{"compound": "NaB15", "space_group": "Imma, no. 74", "method": "BEEF-vdW", "unit cell volume (Z = 4) [Å³]": 508.2}
{"compound": "LaAg3Zn", "space_group": "Cm, no. 8", "method": "PBEsol", "conventional cell volume (Z = 2) [Å³]": 204.1}
{"compound": "W3Ru", "space_group": "P2/m, no. 10", "method": "PBE", "cell volume [Å³]": 62.47, "number of formula units Z": 1}
{"compound": "Li2ZrCl6", "space_group": "P-31m, no. 162", "method": "r2SCAN", "unit cell volume (Z = 1) [Å³]": 196.7}
{"compound": "trigonal Mg3Sb2", "method": "TM", "unit cell volume [Å³]": 127.3, "number of atoms in the cell": 5}
{"compound": "CsAgSiAs2", "space_group": "Cmme, no. 67", "method": "r2SCAN", "unit cell volume (20 atoms) [Å³]": 593.2, "volume per atom [Å³]": 29.66}
{"compound": "Sc2CrN3", "space_group": "P-3m1, no. 164", "method": "r2SCAN", "unit cell volume [Å³]": 62.46, "number of formula units Z": 1}
{"compound": "Cs3Ac2Cl9", "space_group": "R3m, no. 160", "method": "PBE", "cell volume V (hexagonal axes, 42 atoms) [Å³]": 1764, "volume per atom [Å³]": 41.99}
{"compound": "Mg3Y4Sn", "space_group": "R-3m, no. 166", "method": "r2SCAN", "unit-cell volume (hexagonal axes, 24 atoms) [Å³]": 645.0}
{"compound": "MnFe7", "space_group": "Fm-3m, no. 225", "method": "r2SCAN", "cell volume V (Z = 4) [Å³]": 398.8}
{"compound": "Ti4CrN4", "space_group": "I4/m, no. 87", "method": "BEEF-vdW", "unit cell volume [Å³]": 184.4, "number of formula units Z": 2}
{"compound": "Hg7Cd24PdTe32", "space_group": "P2", "method": "r2SCAN+rVV10", "unit cell volume (Z = 1) [Å³]": 2200}
{"compound": "BaPd4Ag2", "space_group": "I4/mmm, no. 139", "method": "r2SCAN", "cell volume (14 atoms) [Å³]": 266.1, "volume per atom [Å³]": 19.01}
{"compound": "TiNb", "space_group": "Fd-3m, no. 227", "method": "MACE-MPA-0 (machine-learned potential)", "unit cell volume [Å³]": 281.9, "number of atoms in the cell": 16}
{"compound": "CdCu3O4", "space_group": "R-3m, no. 166", "method": "PBEsol", "unit-cell volume (hexagonal axes) [Å³]": 240.9, "number of atoms in the cell": 24}
{"compound": "LiIn", "space_group": "Pm-3m, no. 221", "method": "PBEsol", "cell volume V (Z = 1) [Å³]": 37.13}